DFT results

Ta6WRh in I4/mmm by DFT (r2SCAN) => interband contribution to ε2 at 3 eV 19, interband contribution to ε2 at 5 eV 13
Mn2TiSn in Fm-3m by DFT (r2SCAN) => interband contribution to ε2 at 0.5 eV 21, interband contribution to ε2 at 0.75 eV 30, interband contribution to ε2 at 1 eV 29, interband contribution to ε2 at 1.25 eV 22, interband contribution to ε2 at 1.5 eV 19, interband contribution to ε2 at 2 eV 21